Simulation summary

Task: estimate the r2SCAN result for PdTi39N40 (I4).
Answer: unit-cell volume (160 atoms) 1526 Å³

Q: What does r2SCAN+rVV10 give for AgLaTe2 (Amm2)?
A: The unit cell volume is 255.9 Å³, the number of formula units Z is 2 and the volume per atom is 31.99 Å³.

Q: What does PBEsol give for HfLaNO2 (I2_12_12_1)?
A: The cell volume V (Z = 4) is 271.8 Å³ and the volume per atom is 13.59 Å³.

Task: estimate the PBE result for Al4PAs3 (Amm2).
Answer: unit cell volume 366.2 Å³ and number of formula units Z 2

Q: What does r2SCAN give for Hf3Rh2Ti (P4mm)?
A: The unit cell volume is 106.5 Å³, the number of formula units Z is 1 and the volume per atom is 17.75 Å³.

Q: What does LC-ωPBE give for CdSb2Sr (P4/nmm)?
A: The unit cell volume (Z = 2) is 231.0 Å³ and the volume per atom is 28.88 Å³.

Q: What does PBEsol give for Ag3Au3Sn2 (R3m)?
A: The unit cell volume (hexagonal axes) is 445.5 Å³, the number of atoms in the cell is 24 and the volume per atom is 18.56 Å³.

Q: What does PBEsol give for C3Nb2Ta (Immm)?
A: The conventional cell volume (12 atoms) is 131.6 Å³.

Q: What does optB88-vdW give for platinum (Pt) (Fm-3m)?
A: The unit-cell volume (4 atoms) is 63.24 Å³ and the volume per atom is 15.81 Å³.

Task: estimate the vdW-DF-cx result for Br2FLa (R3m).
Answer: unit cell volume (hexagonal axes) 321.0 Å³ and number of formula units Z 3

Task: estimate the PBE result for Be2SeS (P-4m2).
Answer: cell volume 63.51 Å³ and number of formula units Z 1

Task: estimate the r2SCAN result for RbSbS2 (C2/c).
Answer: conventional cell volume 529.3 Å³, number of atoms in the cell 16 and volume per atom 33.08 Å³